crystal & space group & method & result \\
\hline
Gd$_2$Ag$_2$TeSe$_3$ & Cm, no. 8 & r2SCAN+rVV10 & E_above_hull 74 meV/atom; cohesive energy (E$_{coh}$) 4.50 eV/atom; mass density 7.17 g/cc; DFT+SOC formation energy -1.307 eV/atom \\
KCaHfSbO$_6$ & F$\bar{4}$3m, no. 216 & r²SCAN & E_above_hull 37 meV/atom; cohesive energy (E$_{coh}$) 5.57 eV/atom; mass density 6.07 g/cc; DFT+SOC formation energy -2.677 eV/atom \\
TaO2F & Imma & r²SCAN & E_above_hull 38 meV/atom; cohesive energy (E$_{coh}$) 6.87 eV/atom; mass density 6.35 g/cc; DFT+SOC formation energy -3.240 eV/atom \\
KAlP$_4$O$_{12}$ & C2/m, no. 12 & r²SCAN & E_above_hull 0.0 meV/atom; cohesive energy (E$_{coh}$) 5.42 eV/atom; mass density 2.49 g/cc \\